r2SCAN run on Bi0.375Gd0.625VO4 (#141), chemically disordered alloy finished: mixing energy = 1.3 meV atom⁻¹, regular solution parameter Ω = 0.033 eV per shared site, crystal density = 5.78 g/cm3, excess volume relative to Vegard's law = 0.0 %
r2SCAN with HSE06 band edges run on orthorhombic Li2GeO3 (#36), Li_i defect, in the growth environment that most promotes this defect (remark: further charges may be stable) finished: formation energy (charge +1, Fermi level at VBM) = -2.74 eV
TASK run on LaVO4 (P21/c), Cd substituting for V, 1 in 4 finished: total spin moment ms of the cell = 1 μB, maximum local spin moment = 0.757 μB
r2SCAN run on orthorhombic NpO5P (#62) finished: electron effective mass along a = 2.2 m₀, electron mass parallel to the b-axis = 8.6 m₀
r2SCAN+rVV10 run on GaSb(100)/RbN3(001) interface finished: interfacial work of separation = 0.826 J m⁻², minimum interfacial distance = 2.10 Å, potential step due to the interface dipole = 0.485 eV
r2SCAN with HSE06 band edges run on La3GaO6 (Cmc21), La on Ga's site, in the growth that favours it most finished: formation energy (charge 0, Fermi level at VBM) = 1.45 eV, formation energy (charge -1, Fermi level at VBM) = 6.43 eV, formation energy (charge -2, Fermi level at VBM) = 10.47 eV, formation energy (charge -3, Fermi level at VBM) = 15.41 eV, formation energy (charge -4, Fermi level at VBM) = 19.68 eV
PET-OMat-S (machine-learned potential) run on NbRu2Pt (P4/mmm) finished: atomic volume = 15.1 Å3/atom
r2SCAN run on Ca2Pd5Au4 (Fmmm) finished: Fermi-level DOS projected onto Ca 3d orbitals (per eV per Ca atom) = 0.15, Fermi-level DOS projected onto Pd 4d orbitals (per eV per Pd atom) = 0.47, Fermi-level DOS projected onto Au 5d orbitals (per eV per Au atom) = 0.11
PET-OMat-S (machine-learned potential) run on K2Al2P2S (C2/m) finished: lowest ω_opt(Γ) (< 0 if imaginary) = 50.11 cm^-1, mean phonon thermal conductivity κph at a temperature of 300 K = 1.691 W/(m·K), lattice thermal conductivity (κxx + κyy + κzz)/3 at room temperature with one isotope per element = 1.693 W/(m·K)
r2SCAN+U run on triclinic Fe2GeO5 (#2), (011)-oriented surface, O termination above O and Fe finished: surface energy = 1.30 J m⁻²
r2SCAN run on cubic Al18Ta2Mg3 (#227) finished: F_vib(50 K) = 41 meV atom⁻¹, F_vib(100 K) = 39 meV atom⁻¹, F_vib(200 K) = 26 meV atom⁻¹, F_vib(298 K) = 4 meV atom⁻¹, F_vib(600 K) = -108 meV atom⁻¹, F_vib(1000 K) = -314 meV atom⁻¹
r2SCAN+rVV10 run on orthorhombic CoTmCsS3 (#63) finished: occupied S 3p band centre relative to the VBM = -2.53 eV
r2SCAN run on CaSn2Se3 (C2/m), (010) surface, 6.3 Å film finished: avg. NN distance rNN = 2.933 Å, separation of the film's two opposite outermost atomic planes = 4.051 Å, minimum atomic pair distance r_min = 2.931 Å
r2SCAN+rVV10 run on monoclinic IrTeSe4 (#12) finished: real part of the dielectric function at 633 nm = 7.6, Im(ε) at 633 nm = 25
r2SCAN+rVV10 run on orthorhombic NdTe2Se (#63) finished: NN Nd–Se separation = 2.99 Å, minimum Te–Te interatomic distance = 3.02 Å
r2SCAN run on orthorhombic AlGaSc (#62) finished: bulk modulus = 92 GPa